Computed values

Na2ZnSi3O8 (P2_1); DFT (r2SCAN); non-SOC r2SCAN band gap 4.69 eV
Ca2MgO2Br2 (I4/mmm); DFT (r2SCAN); non-SOC r2SCAN band gap 4.56 eV
C4H6O4 (P2_1/c); DFT (r2SCAN); non-SOC r2SCAN band gap 5.71 eV
boron oxide (B2O3) (C2/m); DFT (r2SCAN); non-SOC r2SCAN band gap 5.38 eV [experiment: B2O3 (amorphous): optical gap = 7.2 eV]
BaInNbO5 (C2/c); DFT (r2SCAN); non-SOC r2SCAN band gap 3.06 eV
Ca8AsP3Br4 (R-3m); DFT (r2SCAN); non-SOC r2SCAN band gap 1.79 eV
C13H10O4S2 (P21/m); DFT (r2SCAN); non-SOC r2SCAN band gap 2.43 eV
KYPo2 (R-3m); DFT (r2SCAN); non-SOC r2SCAN band gap 1.39 eV